Simulation summary

Crystal  Space group  Case  Theory  Remark  Result  expt.
Ta4Nb  I4/m, No. 87  -  DFT-r2SCAN  -  real part ε1 of the complex permittivity for 633 nm light -4.1; ε″(633 nm) 7.7  -
BaGeTeO6  P312  at 300 K  DFT-r2SCAN  -  cutoff frequency for 50% of the phonon heat transport in 100 nm grains 94 cm-1; cutoff frequency for 90% of the phonon heat transport in 100 nm grains 298 cm-1  -
cubic yttrium oxide  -  Hf–Ge complex (Hf_Y–Ge_Y)  DFT-r2SCAN  some electrons of Ge_Y(-2) may be the host's own  pairing energy ((Ge_Y–Hf_Y)^- formed from Ge_Y^2- + Hf_Y^+, energy cost of separating the pair) 0.95 eV; pairing energy ((Ge_Y–Hf_Y)^2- formed from Ge_Y^2- + Hf_Y^0, energy cost of separating the pair) 1.00 eV  -
PbGa2O5  Cmcm, No. 63  -  r2SCAN+SOC  -  spin-splitting energy ΔE (VB) 0.00 meV; VB spin-splitting coefficient α 0.00 eV Å; CB spin splitting 0.00 meV; coefficient α of the linear-in-k spin splitting in the conduction band 0.00 eV Å  -
LiTl2Np3O12  R-3m, No. 166  -  DFT-r2SCAN  -  ΔHf -2.3 eV per atom  -
CuFeF6  Fm-3m, No. 225  -  r2SCAN+U  -  energy above the ground-state hull 19 meV per atom; D_calc 3.57 g cm⁻³  -
BaSiN2  I-42d, No. 122  ε_biax = +2.4% in the (110) plane  SCAN  -  strain energy 7.552 meV per atom; average in-plane stress (σxx + σyy)/2 (tensile > 0) 3.502 GPa  -
C-type lanthanum oxide  -  hole transport  HSE06+SOC  -  absolute Seebeck coefficient S(T = 600 K) at doping level N = 1e+18 cm⁻³ 738 uV/K; absolute Seebeck coefficient S(T = 600 K) at doping level N = 1e+19 cm⁻³ 540 uV/K; absolute Seebeck coefficient S(T = 600 K) at doping level N = 1e+20 cm⁻³ 344 uV/K; absolute Seebeck coefficient S(T = 600 K) at doping level N = 1e+21 cm⁻³ 164 uV/K  -
CrZn6Ga6  C2/m, No. 12  -  MACE-MPA-0 (machine-learned potential)  -  Hill shear modulus 18.46 GPa; modulus of elasticity (Hill average) 50.41 GPa; Poisson's ratio (Hill) 0.365; polycrystalline longitudinal elastic wave velocity vl 3.603 km/s; transverse sound velocity vt of the polycrystalline aggregate 1.660 km/s; elastic-constant Debye temperature TD 218.9 K  -
RbCm(SO4)2  P2/c, No. 13  -  DFT-r2SCAN  -  b-axis hole mass mh,b 13 mₑ  -
BaRh2Sb  R-3m, No. 166  (10-10)-oriented surface, d_slab = 7.8 Å  DFT-HSE06  -  work function φ 3.1 eV  -
Cd2TeS  P-4m2, No. 115  -  r2SCAN+rVV10 shifted to the HSE06 gap  -  refractive index for 589 nm light polarised normal to the c axis 2.67; nc(589 nm) 2.77  -
Ge3SiTe5  I4/mcm, No. 140  -  r2SCAN+rVV10  -  net magnetic moment μ 0.0 μ_B/atom  -
Ti4Au2Zn5  P2/m, No. 10  -  DFT-r2SCAN  -  mean Bader effective charge QB of Ti 1.12 e; mean Bader effective charge QB of Au -1.15 e; mean Bader effective charge QB of Zn -0.44 e  -
Sr6PN2Cl3  C2/m, No. 12  -  r2SCAN+rVV10  -  energy separation ΔE to the next valence band 0.00 eV  -
Sr2IrN2  I4/mmm, No. 139  -  DFT-r2SCAN  -  average volume per atom 19 Å3/atom  -
Li4PbTiO6  C2, No. 5  -  DFT-r2SCAN  -  NN Ti–O separation 1.95 Å; NN Li–O separation 2.02 Å; NN Pb–O separation 2.15 Å  -
ScNbRh2Bi2  Pmn21, No. 31  -  DFT-r2SCAN  -  effective hole mass parallel to a 0.33 mₑ; hole effective mass along the c axis 0.70 mₑ  -
SrAg2In5  Immm, No. 71  -  DFT-r2SCAN  metallic, and in good metals electrons carry most of the heat  Pugh's ratio B/G 2.32; longitudinal sound velocity vL 3.36 km/s; transverse sound velocity 1.76 km/s; mean acoustic wave velocity 1.97 km/s; θ_Debye 200 K; amorphous limit of the lattice thermal conductivity 0.45 W/(m K)  -
Ba2MgTeO6  Fm-3m  -  DFT-r2SCAN  -  electron Fröhlich coupling constant 1.85; conduction-band polaron binding energy 114 meV; electron polaron mass 0.53 mₑ; hole Fröhlich parameter αh 4.24; binding energy of the hole polaron 271 meV; m_pol (holes) 6.1 mₑ  -
wurtzite boron arsenide  -  temperature: 300 K  DFT-r2SCAN  -  phononic part of the thermal conductivity 1100 W/(m K); κ_lat without phonon-isotope scattering 1200 W/(m K); lattice thermal conductivity of a polycrystal with 100 nm grains 100 W/(m K); lattice thermal diffusivity 520 mm²/s; isochoric heat capacity per unit volume 2.08 MJ/(m³ K); Cv-weighted anharmonic phonon linewidth as % of frequency 0.027  BAs (zincblende, F-43m): thermal conductivity 1160 W/(m K) (single crystal, 298 K, natural boron, highest of many spots, time-domain thermoreflectance)
BiCl3 (bismuth chloride)  Pmmn, No. 59  -  HSE06+BSE  -  lowest direct exciton binding energy 0.757 eV; excitation energy of the lowest-lying bright excitonic state 3.778 eV; threshold energy for strong absorption (10 per micrometer) 3.825 eV; reflectivity at 589 nm 15.85 %; real refractive index (589 nm) 2.323  -
Ga7Te10  R32, No. 155  -  DFT-HSE06  -  undoped electrical conductivity over relaxation time at 900 K 0.00065 ×10¹⁸ per Ω m s  -
CaNiSi  P213, No. 198  -  DFT-r2SCAN  -  reflectivity (450 nm) 57 %; reflectivity (550 nm) 58 %; reflectivity (633 nm) 56 %; reflectivity (650 nm) 57 %  -